[TM] orthorhombic AgCNS (Pnnm) (remark: doubtful: it relaxed to a cell whose proportions differ from the given one's by over 8%): unit-cell volume (Z = 4) = 291.7 Å³, volume per atom = 18.23 Å³
[MACE-MPA-0 (machine-learned potential)] YZr2Al6 (P6/mmm): cell volume = 167.9 Å³, number of formula units Z = 1
[r2SCAN+rVV10] BaNiCu (P-6m2): volume of the conventional unit cell (3 atoms) = 67.67 Å³
[DFT-PBEsol] La2Ga3C (Imm2): volume of the conventional unit cell = 239.1 Å³, number of atoms in the cell = 12
[DFT-r2SCAN] Mn2NiPt9 (P-3m1): cell volume V (12 atoms) = 177.1 Å³
[r2SCAN+rVV10] ScWP2 (P-1): cell volume = 267.5 Å³, number of formula units Z = 4, volume per atom = 16.72 Å³
[r2SCAN+rVV10] CuZn3InS5 (P1): unit cell volume = 399.6 Å³, number of formula units Z = 2
[DFT-r2SCAN] K2NbO3(OH) (Cm): cell volume (16 atoms) = 216.0 Å³
[DFT-PBEsol] Sc3AsOS2 (C2/m): unit cell volume (28 atoms) = 520.7 Å³, volume per atom = 18.60 Å³
[DFT-PBEsol] Ti3NbW2Al2 (I4mm): unit-cell volume (Z = 2) = 255.3 Å³
[DFT-r2SCAN] Pd7Cd (Fm-3m): cell volume = 491.4 Å³, number of atoms in the cell = 32
[DFT-r2SCAN] Zn3Se2Te (P3m1): conventional cell volume = 147.8 Å³, number of formula units Z = 1